compound  symmetry  theory  remark  result
PdRuO4  Cmmm  DFT-r2SCAN  -  net magnetic moment 0.00 μB per formula unit
EuP2O4I  P4/mmm, #123  DFT-PBEsol  another spin order may be lower  total magnetic moment 6.33 μB per formula unit
Zn4AuMn  P6/mmm, #191  DFT-r2SCAN  -  magnetic moment 0.00 μB per formula unit
Ge2As2Se5  P-3m1, #164  r2SCAN+D4  -  net magnetic moment 0.00 μB per formula unit
CoTlAsO4  P21, #4  r2SCAN+U  the magnetic order is undecided  net magnetic moment 0.00 μB per formula unit
BiCa2O4  Pbam, #55  DFT-r2SCAN  -  magnetic moment 0.00 μB/formula unit
Cu6CaAs4  I4/mmm, #139  DFT-r2SCAN  -  total magnetic moment 0.00 μB per formula unit
tavorite-type Li2VPO4F  -  r2SCAN+U  -  magnetic moment 0.00 μB/formula unit
CuGeAsTe  R3m  DFT-HSE06  -  net magnetic moment 0.00 μB per formula unit
RbTeO2F  P21/m  DFT-r2SCAN  -  net magnetic moment 0.00 μB per formula unit
Ti2BaCs8O9  P-1, #2  DFT-r2SCAN  -  magnetic moment 0.00 μB/formula unit
CoYC2  Amm2, #38  DFT-r2SCAN  -  magnetic moment 0.00 μB/formula unit
pyrochlore Ti2Lu2O7  Fd-3m, #227  r2SCANh  -  total magnetic moment 0.00 μB/formula unit
NbAlCr2Se6  R3, #146  DFT-PBE  another spin order may be lower  net magnetic moment 4.07 μB per formula unit
Ni3CuO4  P4/mmm, #123  DFT-r2SCAN  -  net magnetic moment 0.00 μB per formula unit
Nb15TaB16  Cmm2, #35  DFT-r2SCAN  -  magnetic moment 0.00 μB per formula unit
MgLu2Se4  R-3m, #166  DFT-r2SCAN  -  net magnetisation per formula unit 0.00 μB
Hf2CAs  P63/mmc, #194  DFT-PBEsol  -  net magnetic moment 0.00 μB per formula unit
NiMn2Sb2  P-6m2, #187  DFT-r2SCAN  -  total magnetic moment per formula unit 0.00 μB
Ga2MgTe2Se2  R-3m, #166  r2SCAN+rVV10  -  total spin moment per formula unit 0.00 μB
NaB4C2N3  C2/c, #15  DFT-r2SCAN  -  net magnetic moment 0.00 μB per formula unit
YbNaP2S6  P-1, #2  optB86b-vdW  -  net magnetic moment 0.94 μB per formula unit
In2ZnTe4  I-4, #82  r2SCAN+rVV10  -  total magnetic moment per formula unit 0.00 μB
HgMn2Te3  I-4m2, #119  DFT-PBEsol  not the ground state  total magnetic moment 9.82 μB per formula unit
FeRbF3  P-1, #2  r2SCAN+U  -  magnetic moment per formula unit 2.0 μB
Ti3CsO5  Cmcm, #63  DFT-r2SCAN  -  magnetic moment 0.00 μB per formula unit
In2Ag2Te3S  C2, #5  r2SCAN+rVV10  -  net magnetic moment 0.00 μB/formula unit
Sn4RuMo  P4/nbm, #125  DFT-r2SCAN  -  net magnetisation per formula unit 0.00 μB
Ti2CO2  Cm, #8  r2SCAN+rVV10  -  magnetic moment per formula unit 0.00 μB
CaCdMn2Bi4  Pmm2  DFT (LDA)  -  net magnetic moment 0.15 μB per formula unit
Co2YKO6  P4/mmm, #123  DFT-PBEsol  -  total spin moment 3.67 μB/formula unit
Os4Ta5Li  C2/m, #12  DFT-r2SCAN  -  magnetic moment 0.00 μB/formula unit